RbKSnSeS2 (space group P-1) by r2SCAN+rVV10 → shear elastic modulus 7.6 GPa, Young modulus 19.9 GPa, Poisson's ratio (μ) 0.32, crystallographic density D_x 3.36 g/cm³, hydrostatic bulk modulus 17.9 GPa, universal anisotropic index 2.6
C34H28N4 (space group C2/m) by r2SCAN+rVV10 → ⟨V_Bader⟩(C) 9.7 Å^3, ⟨V_Bader⟩(H) 6.9 Å^3, ⟨V_Bader⟩(N) 22.1 Å^3
Al7C3N3 (space group P63mc) by DFT (r2SCAN) → CIE 1976 lightness 48, CIELAB red-green coordinate a* 1, colour coordinate b* -3, C*_ab 4
CsCl-type PrCd by DFT (r2SCAN) → interband ε_2 at 3 eV 11, interband ε_2 at 5 eV 5.0
RuCuAl2 (space group Cmme, no. 67) by DFT (r2SCAN) → crystallographic density D_x 6.883 g/cm³, average nearest-neighbor distance 2.539 Å, a-axis lattice constant 5.070 Å, cell length b 8.135 Å, c 5.114 Å, mean bond length between the Ru site and its 14 nearest neighbours 2.754 Å
Y5In3Al (space group P63/mcm, no. 193) by DFT (r2SCAN) → ΔH_f -0.54 eV per atom
CuAu-type In0.5Ga0.5As by r2SCAN+rVV10 → isochoric specific heat capacity (298 K) 0.281 J g⁻¹ K⁻¹
K6MgBr8 (space group Fm-3m, no. 225) by r2SCAN+rVV10 (remark: without LO-TO splitting) → highest-frequency Γ mode without LO–TO splitting 213 cm-1
SrLaPt8B2 (space group P6/mmm, no. 191) by DFT (r2SCAN) → unscreened free-electron (Drude) plasma energy 3.76 eV, unscreened plasma energy (minimum over polarisation directions) 2.86 eV, energy of the lowest plasmon mode 10.47 eV, Q_LSP (−ε′/ε″) at 633 nm 0.15, solar absorptance of an opaque sample 40 %, T_lum (film thickness 10 nm) 23 %
SnS2 (space group R-3m, no. 166), holes by r2SCAN + SOC → maximum PF/τ at room temperature 78 ×10¹⁰ W/(m K² s), maximum PF/τ at 600 K 120 ×10¹⁰ W/(m K² s), maximum PF/τ at 900 K 130 ×10¹⁰ W/(m K² s)
ordered Hf1.5Zr0.5CN(010) slab (space group C2/m, no. 12), 4.9 Å film by r2SCAN+SOC → density of states within about 0.2 eV of the Fermi energy 0.346 states/eV per atom
Na2CuNbS4 (space group I-42m) by hybrid DFT (HSE06) → calculated band gap E_g 1.84 eV
ordered In0.4Ga0.2Al0.4N (space group Imm2, no. 44) by DFT (r2SCAN) → electron band mass 0.18 m₀
Sc6AlTe2 (space group P-62m, no. 189) by DFT (r2SCAN) → ⟨V_Bader⟩(Sc) 15.1 Å^3, ⟨V_Bader⟩(Al) 38.3 Å^3, ⟨V_Bader⟩(Te) 38.5 Å^3
C6H11N3 (space group C2/c, no. 15) by r2SCAN+rVV10 shifted to the HSE06 gap → direct-transition absorption onset at α = 1 × 10⁴ cm⁻¹ 5.43 eV, calculated absorption threshold measured from the band-gap energy 0.06 eV, direct-transition absorption onset at α = 10 × 10⁴ cm⁻¹ 5.61 eV, coefficient of direct absorption for 589 nm light 0.00 per μm, photovoltaic efficiency limit of a 0.5 μm film from direct optical transitions 0.0 %
ordered AgInTe0.5Se1.5(110) slab (space group C2, no. 5), top layer Te, then In, from the bulk band edges by hybrid DFT (HSE06) → surface EA 4.78 eV